Sr3GeO5 (I4/mcm)
functional: r²SCAN
total spin moment: 0.00 μB per formula unit

tetragonal Cu2KTe2 (I4/mmm)
functional: r²SCAN+rVV10
total spin moment: 0.00 μB per formula unit

Ga2As2HBr (R3m)
functional: r²SCAN+rVV10
total spin moment: 0.00 μB/formula unit

tetragonal Hg4LiMgTb (I-4m2)
functional: r²SCAN
remark: 4f moments left out
magnetic moment per formula unit: 0.00 μB

rhombohedral Fe3Li8Pd9 (R-3m)
functional: r²SCAN
remark: the magnetic order is undecided
total spin moment: 9.23 μB/formula unit

rhombohedral AsBiY2 (R-3m)
functional: r²SCAN+rVV10
total spin moment per formula unit: 0.00 μB

orthorhombic Ni5Pt3Zr (Imm2)
functional: N12
remark: another spin order may be lower
total spin moment per formula unit: 1.53 μB

monoclinic H2Si2Te (P2_1/m)
functional: r²SCAN+rVV10
net magnetic moment per formula unit: 0.00 μB

Cu3CdTi4O12 (Im-3)
functional: LDA
remark: in its own antiferromagnetic order
net magnetic moment: 0.00 μB/formula unit

tetragonal La2Sb (I4/mmm)
functional: r²SCAN+rVV10
remark: the magnetic order is undecided
net moment: 0.82 μB per formula unit

tetragonal Ca2KNi2Os4P6 (I4/mmm)
functional: r²SCAN
total magnetic moment: 0.00 μB/formula unit

BaPb3O4 (P-62c)
functional: r²SCAN+rVV10
magnetic moment: 0.00 μB/formula unit